Simulation summary

MnSn2Cl6 [P42/mnm] | r2SCAN+U+rVV10 | average Mn Bader charge 1.47 e | average Sn Bader charge 1.37 e | average Cl Bader charge -0.70 e